DFT results

DFT (r2SCAN) run on AlAsCuO5 [P2_1/c, no. 14] finished: magnetic moment = 0.00 μ_B/atom